DFT-PBEsol gives AgPS (Pnma) a density of states within about 0.4 eV of the Fermi level of 0.070 states/eV per atom, a shear modulus (Hill average) of 20.72 GPa, a Young's modulus (Hill average) of 56.31 GPa, a Poisson's ratio (Hill average) of 0.359, a longitudinal speed of sound in a polycrystal of 4.467 km/s and a transverse speed of sound in a polycrystal of 2.096 km/s. DFT-r2SCAN predicts that ZrMoMgC (P63mc) has a density of states within about 0.4 eV of the Fermi level of 0.687 states/eV per atom. optB86b-vdW predicts that Nb10SnPb (C2/m) has a density of states within about 0.4 eV of the Fermi level of 0.849 states/eV per atom. DFT-HSE06 gives Pt7Ag5 (Cm) a density of states within about 0.4 eV of the Fermi level of 0.621 states/eV per atom. TM gives ordered Ge1.25Si1.75C (Pm) (pressure: 15 GPa) a density of states within about 0.4 eV of the Fermi level of 0.112 states/eV per atom. DFT-PBEsol gives BaCaCuZn4Ge3 (P-4m2) ((001) in-plane biaxial strain of -3%) a density of states within about 0.4 eV of the Fermi level of 0.294 states/eV per atom, an energy relative to the unstrained cell of 10.48 meV/atom and a mean in-plane stress, positive in tension of -3.329 GPa. DFT-PBEsol gives hafnium replacing calcium in Ca3InO (Pm-3m) (1 out of 21) a density of states within about 0.4 eV of the Fermi level of 0.496 states/eV per atom. vdW-DF3-opt1 gives gold replacing zinc (site 2 of 3) in Ba2Zn4In3Sn (P-4m2) (1 out of 16) a density of states within about 0.4 eV of the Fermi level of 0.438 states/eV per atom. HSEsol predicts that mercury replacing gold in Sr2AuGa4Ge3 (P-4m2) (1 out of 4) has a density of states within about 0.4 eV of the Fermi level of 0.263 states/eV per atom. DFT (LDA) gives strontium replacing barium in BaPtCu (P-6m2) (1 out of 8) a density of states within about 0.4 eV of the Fermi level of 0.434 states/eV per atom. DFT-HSE06 predicts that Ni substituting for As in Sr5BiAs2 (Fmmm) (1 in 8) has a density of states within about 0.4 eV of the Fermi level of 0.107 states/eV per atom, a spin polarisation near the Fermi level of 24.63 %, a net spin moment of the cell of 0.997 μB and a largest spin moment on one atom of 0.207 μB. HISS gives a neutral Bi vacancy in Rh6B2Sn3Bi2 (P-62m) (26-atom cell) a density of states within about 0.4 eV of the Fermi level of 0.279 states/eV per atom.